Calculated properties

When In3BN4 in Pm is calculated with r2SCAN, the unit cell volume is 104.0 Å³, the number of atoms in the cell is 8 and the volume per atom is 12.99 Å³.
When Li2AuSn in F-43m is calculated with r2SCAN, the unit cell volume (16 atoms) is 273.9 Å³.
When Sr2CdZnO4 in P2_1/m is calculated with HSE06, the cell volume V (16 atoms) is 231.2 Å³.
We ran PBEsol on Nb2VCr2N5 in R3m and found that its unit cell volume (hexagonal axes, Z = 3) is 279.6 Å³.
When Ti2Sn3O10 in Cmm2 is calculated with r2SCAN+rVV10, the unit-cell volume (Z = 4) is 681.0 Å³.
We ran rev-vdW-DF2 on Tl2Cu2SnS4 in Ibam and found that its unit cell volume is 820.1 Å³ and its number of formula units Z is 4.
When Sc3AsTe2 in C2/c is calculated with PBEsol, the volume of the unit cell is 548.9 Å³, the number of formula units Z is 4 and the volume per atom is 22.87 Å³.
We ran r2SCAN on Ba2Ru2As2N in C2/m and found that its unit cell volume is 306.2 Å³, its number of formula units Z is 2 and its volume per atom is 21.87 Å³.
When HfVO3 in R-3 is calculated with r2SCAN+U, the unit cell volume (hexagonal axes, 30 atoms) is 355.5 Å³.
When RhPtO2 in R-3m is calculated with PBEsol, the volume of the conventional unit cell (hexagonal axes) is 140.0 Å³, the number of atoms in the cell is 12 and the volume per atom is 11.67 Å³.
When ZnAl2SnO6 in P-3m1 is calculated with rVV10, the conventional cell volume is 115.6 Å³ and the number of atoms in the cell is 10.
When Sr3Zn6Sb2As4 in C2/m is calculated with PET-OMAD-S (machine-learned potential), the cell volume V is 698.6 Å³ and the number of atoms in the cell is 30.
When Nb4VB6 in Cmmm is calculated with PBEsol, the unit cell volume (22 atoms) is 226.1 Å³ and the volume per atom is 10.28 Å³.
When H2Mg2O3 in P-3m1 is calculated with BEEF-vdW, the volume of the conventional unit cell (Z = 1) is 65.35 Å³.
When Ta2FeGa3 in P6_3/mmc is calculated with r2SCAN, the unit-cell volume (12 atoms) is 175.2 Å³.
When Bi3InN4 in I4/mmm is calculated with PET-OMAD-S (machine-learned potential), the unit cell volume (16 atoms) is 248.2 Å³.
We ran PET-OMat-S (machine-learned potential) on Co2NiSi6 in P-3m1 and found that its conventional cell volume (9 atoms) is 116.0 Å³.
When TcNiSi2 in Pnma is calculated with r2SCAN, the cell volume V (16 atoms) is 204.6 Å³.
When Pb2SnMgTe4 in R-3m is calculated with SevenNet-0 (machine-learned potential), the cell volume V (hexagonal axes) is 777.9 Å³, the number of formula units Z is 3 and the volume per atom is 32.41 Å³.
We ran r2SCAN+rVV10 on C20H11ClN2O2 in P-1 and found that its unit-cell volume (Z = 2) is 727.2 Å³ and its volume per atom is 10.10 Å³.
We ran r2SCAN on Au2In3 in P-3m1 and found that its volume of the unit cell (Z = 1) is 116.2 Å³.
We ran r2SCAN on Rh3CuAl2 in P-3m1 and found that its volume of the unit cell is 78.06 Å³ and its number of atoms in the cell is 6.
We ran PET-OMat-S (machine-learned potential) on Li2TaAsO6 in P4/m and found that its unit cell volume is 105.1 Å³ and its number of formula units Z is 1.
We ran PBEsol on SnGe5SeTe5 in Cm and found that its unit-cell volume is 632.1 Å³ and its number of atoms in the cell is 24.
We ran r2SCAN+rVV10 on Li2PbBi2 in I4mm and found that its unit cell volume is 245.1 Å³ and its number of atoms in the cell is 10.
When Rb5AuO2Se in P4/mmm is calculated with r2SCAN+rVV10, the cell volume is 284.6 Å³ and the number of formula units Z is 1.
When TiNi12Ge3 in P4/mmm is calculated with r2SCAN, the unit-cell volume (16 atoms) is 177.8 Å³.
We ran PBEsol on Ag2SnS2Se in Cmc2_1 and found that its volume of the conventional unit cell (Z = 4) is 591.4 Å³.
We ran PBEsol on LuScSe2O6F2 in Pm and found that its volume of the unit cell (Z = 1) is 180.1 Å³.
We ran r2SCAN+rVV10 on Pb2InBr5 in P2_1/c and found that its volume of the unit cell is 991.7 Å³, its number of formula units Z is 4 and its volume per atom is 30.99 Å³.
We ran PBEsol on NaAlSe2 in I-42d and found that its volume of the conventional unit cell is 413.5 Å³ and its number of atoms in the cell is 16.
We ran PBEsol+D3(BJ) on Sr in Im-3m and found that its volume of the unit cell (2 atoms) is 96.32 Å³.